Simulation summary

r2SCAN run on EuPdZn (Pnma) finished: rigidity modulus = 22.7 GPa, E-modulus = 61.4 GPa, Poisson coefficient = 0.35, density ρ = 8.55 g cm⁻³, bulk modulus (K) = 68.0 GPa, universal anisotropy = 0.74